Calculated properties

crystal, space group, observed, functional, computed Eg [eV]
Ti₂AlN, P6₃/mmc, "band gap 0 eV (MAX phase, a metal, no gap)", HSEsol, 0.00
GeSiSe₄, P2₁/c, -, r²SCAN+rVV10, 2.12
TaIr₂Ni, P4/mmm, -, HSE12s, 0.00
Sc6RuTe2, P-62m, -, r²SCAN, 0.00
Sc₂VMoGa₂, P4̄m2, -, r²SCAN, 0.00
TlNbS₃, Pnma, -, HSE06, 0.88
NaCdAs, Pnma, -, r²SCAN, 0.09
TiV19O20, I4, -, r²SCAN+U, 1.61